rev-vdW-DF2 run on CTe2 (#194) (remark: doubtful: it includes the strain energy of another functional's geometry) finished: total energy with respect to the Ibam structure = 299.9 meV atom⁻¹